First-principles data

| Compound | Space group | Method | Result |
|---|---|---|---|
| layered perovskite O$_{4}$Sr$_{2}$Ti | - | HSE06+D3 | conventional cell volume (Z = 2) 183.3 Å³ |
| Cu$_{3}$Li | Pm$\bar{3}$m, no. 221 | PBEsol | conventional cell volume 46.33 Å³; number of atoms in the cell 4; volume per atom 11.58 Å³ |
| La$_{6}$MoO$_{12}$ | R$\bar{3}$, no. 148 | r2SCAN+rVV10 | conventional cell volume (hexagonal axes, Z = 3) 903.4 Å³ |
| CdSe$_{2}$TeZn$_{2}$ | P3m1, no. 156 | r2SCAN | conventional cell volume (6 atoms) 159.5 Å³ |